Computed values

S1 Se1 Zn2 (space group Cm) / Stillinger-Weber (force field) / unit-cell volume: 343.1 Å³ / number of formula units Z: 4
antiperovskite Co₃MgC / GGA-PBEsol / unit cell volume (5 atoms): 51.80 Å³
In1 Ru1 Y2 (space group P4/mmm) / GGA-PBE / cell volume (Z = 1): 93.96 Å³
Cd5 S2 Te4 Zn1 (space group P3m1) / GGA-PBEsol / cell volume V: 358.4 Å³ / number of formula units Z: 1
B2 O6 Te1 (space group P2₁/c) / r2SCAN+D4 / cell volume V: 191.5 Å³ / number of atoms in the cell: 18
Co2 Zn1 Zr8 (space group C2/m) / r²SCAN / volume of the conventional unit cell (22 atoms): 442.2 Å³ / volume per atom: 20.10 Å³
Ag2 Al3 La1 (space group P6/mmm) / GGA-PBEsol / cell volume: 116.2 Å³ / number of formula units Z: 1
ordered Mg₀.₇₅Zn₀.₂₅O (space group Pm3̄m) / RPBE / cell volume (8 atoms): 81.01 Å³